## LuPtSn (P-62m, No. 189)
r2SCAN results
theoretical density: 13.01 g cm⁻³
decomposition energy (negative if stable): -137 meV/atom
cohesive energy per atom: 5.55 eV per atom
density of states at the Fermi level: 0.29 per eV per atom